Simulation summary

* (110) ReNb<sub>2</sub>O<sub>3</sub> surface [P4/mmm]: r²SCAN surface formation energy 1.14 J m⁻²
* Bi<sub>2</sub>Au<sub>3</sub>Na<sub>2</sub>Cs [R-3m]: GGA-PBEsol (remark: doubtful: it relaxed to a cell whose proportions differ from the given one's by over 8%) Hill-averaged shear modulus G<sub>H</sub> 11.60 GPa, E<sub>VRH</sub> 29.32 GPa, elastic stiffness coefficient c<sub>11</sub> 44.17 GPa, elastic stiffness coefficient c<sub>12</sub> 24.26 GPa, elastic stiffness coefficient c<sub>13</sub> 15.97 GPa, elastic stiffness coefficient c<sub>33</sub> 17.23 GPa